DFT results

We ran r2SCAN on the (100) surface of SrRh2SiAs [I4mm] (8.2 Å film) and found that its nearest-neighbor distance averaged over all atoms is 2.487 Å, its z_max − z_min of the slab's atomic positions is 6.817 Å and its shortest interatomic distance is 2.244 Å. When a (100)-oriented FeMnYGe2 surface [I-4m2] (7.8 Å slab) is calculated with r2SCAN, the nearest-neighbor distance averaged over all atoms is 2.531 Å, the z_max − z_min of the slab's atomic positions is 6.203 Å and the shortest interatomic distance is 2.373 Å.